{"formula": "tetradymite-type Bi2SeTe2", "xc": "G₀W₀@HSE06 with spin-orbit coupling", "E_inv (G0W0, negative for inverted bands) [eV]": -0.11, "class margin from G₀W₀ quasiparticle energies [eV]": 0.11, "lasting inversion energy from one-shot GW [eV]": -0.11}
{"formula": "monoclinic GeIr", "sg": "C2/m", "xc": "DFT (PBEsol)", "bulk modulus [GPa]": 204}
{"formula": "monoclinic Ga4O8Ti (20-1)", "sg": "C2/m", "case": "top layer O, then Ga", "xc": "r2SCAN meta-GGA", "surface formation energy [J m⁻²]": 0.86}
{"formula": "Ra2BiI", "sg": "R-3m", "xc": "HSE06 hybrid DFT", "calculated minimum vertical gap between the valence and conduction bands [eV]": 1.44, "calculated electronic band gap Eg with SOC included [eV]": 0.91, "calculated SOC-corrected minimum direct gap [eV]": 0.91}
{"formula": "rhombohedral AsSe3Si", "sg": "R-3", "case": "T = 300 K", "xc": "r²SCAN+rVV10", "median heat-carrier speed in the least thermally conductive direction [km/s]": 0.85, "median relaxation time τ of the heat carriers in the most thermally resistive direction [ps]": 5.4}
{"formula": "monoclinic AsBa6OP2", "sg": "P2_1/c", "xc": "r²SCAN+rVV10", "Ba–O nearest-neighbor distance [angstrom]": 2.69, "Ba–As nearest-neighbor distance [angstrom]": 3.13, "Ba–P nearest-neighbor distance [angstrom]": 3.22}
{"formula": "monoclinic BiCuSe3Sr", "sg": "P2_1/m", "xc": "HSE06 + spin-orbit coupling", "largest principal value of the undoped σ/τ tensor at 600 K [×10¹⁸ per Ω m s]": 0.0042, "largest principal value of the undoped σ/τ tensor at 900 K [×10¹⁸ per Ω m s]": 0.11, "σ/τ (no doping, second principal direction, T = 600 K) [×10¹⁸ per Ω m s]": 0.00099, "σ/τ (no doping, second principal direction, T = 900 K) [×10¹⁸ per Ω m s]": 0.025, "smallest principal value of intrinsic σ/τ at 600 K [×10¹⁸ per Ω m s]": 3.6e-05, "smallest principal value of intrinsic σ/τ at 900 K [×10¹⁸ per Ω m s]": 0.0017}
{"formula": "triclinic Cs3Mo4O16P3", "sg": "P1", "xc": "r²SCAN+U", "energy above the convex hull [meV/atom]": 21, "calculated density [g/cm^3]": 3.66}